First-principles data

At the DFT (r2SCAN) level, monoclinic NaZn$_3$F$_7$ [C2/c, #15] shows a ΔE$_{hull}$ of 63 meV/atom, an atomisation energy per atom of 3.67 eV/atom and a mass per unit volume of 4.41 g/cm³.
According to r2SCAN+rVV10, RbBaYCl6 [P-31c] has a ΔE$_{hull}$ of 82 meV/atom, an atomisation energy per atom of 4.38 eV/atom and a mass per unit volume of 2.79 g/cm³.